When tetragonal Mg₆CdZnO₈ in P4/mmm is calculated with HSE06, the cell volume V is 159.6 Å³, the number of atoms in the cell is 16 and the volume per atom is 9.976 Å³.
When orthorhombic Nb₃CN₂ in Amm2 is calculated with PBEsol, the cell volume V is 137.8 Å³ and the number of atoms in the cell is 12.
We ran r2SCAN on rhombohedral K₃Ag₃Sb₂ in R3̄m and found that its cell volume V (hexagonal axes, Z = 3) is 745.7 Å³.
We ran rev-vdW-DF2 on trigonal Hf₄S₇Se in P3m1 and found that its cell volume V is 271.3 Å³ and its number of formula units Z is 1.
We ran MACE-MPA-0 (machine-learned potential) on triclinic In₂AlGa₃Sb₆ in P1 and found that its cell volume V (Z = 1) is 381.0 Å³.
We ran PBE on monoclinic Lu₂C₂O₇ in C2/m and found that its cell volume V (Z = 2) is 234.9 Å³ and its volume per atom is 10.68 Å³.
When monoclinic Tl₂ThSnTe₄ in P2/m is calculated with r2SCAN+rVV10, the cell volume V is 285.8 Å³ and the number of atoms in the cell is 8.
When BaSrMgH6 in P3m1 is calculated with WC, the cell volume V is 115.5 Å³, the number of atoms in the cell is 9 and the volume per atom is 12.84 Å³.
When AlB2-type TiB₂ is calculated with PET-OMAD-S (machine-learned potential), the cell volume V is 25.12 Å³ and the number of formula units Z is 1.
When GdPtHgZn in F-43m is calculated with PBEsol+U, the cell volume V is 311.0 Å³, the number of formula units Z is 4 and the volume per atom is 19.44 Å³.
We ran r2SCAN+rVV10 on Na5EuTaAs4 in Cc and found that its cell volume V (Z = 4) is 1142 Å³.
When orthorhombic Pd₂Au₂In₃Sn in Amm2 is calculated with LDA, the cell volume V is 604.7 Å³, the number of formula units Z is 4 and the volume per atom is 18.90 Å³.
We ran PBEsol on rhombohedral NiGe in R3̄m and found that its cell volume V (hexagonal axes) is 76.60 Å³, its number of atoms in the cell is 6 and its volume per atom is 12.77 Å³.
When orthorhombic Bi₂TiO₅ in Cmc2₁ is calculated with r2SCAN, the cell volume V (32 atoms) is 496.0 Å³ and the volume per atom is 15.50 Å³.
We ran r2SCAN-L on tetragonal V₂Sn in I4/mmm and found that its cell volume V (6 atoms) is 94.84 Å³ and its volume per atom is 15.81 Å³.
We ran r2SCAN+SOC on AgScSiSe4 in I-4 and found that its cell volume V is 366.0 Å³, its number of atoms in the cell is 14 and its volume per atom is 26.14 Å³.
When tetragonal BaTiPt in P4/nmm is calculated with PBEsol, the cell volume V is 150.4 Å³ and the number of formula units Z is 2.
When CaSeO4 in P6422 is calculated with r2SCAN, the cell volume V is 295.0 Å³ and the number of formula units Z is 3.
When jadarite NaLiHSiB₃O₈ is calculated with optB88-vdW, the cell volume V (60 atoms) is 594.6 Å³.
When monoclinic LiAsO₃ in C2/c is calculated with HSE06, the cell volume V (Z = 8) is 501.2 Å³.
We ran r2SCAN on monoclinic Ba₂Te₇O₁₆ in Cm and found that its cell volume V (50 atoms) is 978.5 Å³ and its volume per atom is 19.57 Å³.
When skutterudite RhSb₃ is calculated with r2SCAN+rVV10, the cell volume V is 798.1 Å³ and the number of formula units Z is 8.
When orthorhombic ScTaO₄ in Cmmm is calculated with WC, the cell volume V (12 atoms) is 141.8 Å³ and the volume per atom is 11.82 Å³.
When orthorhombic TaMoAs₂ in Imm2 is calculated with PET-OMAD-S (machine-learned potential), the cell volume V (Z = 2) is 131.5 Å³.
When Hf2B in R-3m is calculated with PBEsol, the cell volume V (hexagonal axes) is 284.2 Å³, the number of formula units Z is 6 and the volume per atom is 15.79 Å³.
We ran SG4 on In3Al2P2N2As in Pm and found that its cell volume V is 384.1 Å³ and its number of atoms in the cell is 20.
When orthorhombic CuSbSe in Pmn2₁ is calculated with r2SCAN, the cell volume V is 128.2 Å³, the number of atoms in the cell is 6 and the volume per atom is 21.37 Å³.
We ran r2SCAN on Y5ZrIr6 in Cmmm and found that its cell volume V (24 atoms) is 469.9 Å³ and its volume per atom is 19.58 Å³.
We ran r2SCAN on orthorhombic Pb₅Sn₂Se₇ in Immm and found that its cell volume V is 808.7 Å³ and its number of atoms in the cell is 28.
When rhombohedral TiCu in R3̄m is calculated with EAM (force field) (remark: doubtful: it relaxed to a cell whose proportions differ from the given one's by over 8%), the cell volume V (hexagonal axes, Z = 3) is 90.17 Å³.
We ran PBE on orthorhombic TiO₂ in Pnma and found that its cell volume V is 204.7 Å³ and its number of atoms in the cell is 12.
When tetragonal Cu₄As₂S in P4/mmm is calculated with optB88-vdW, the cell volume V is 122.3 Å³, the number of formula units Z is 1 and the volume per atom is 17.47 Å³.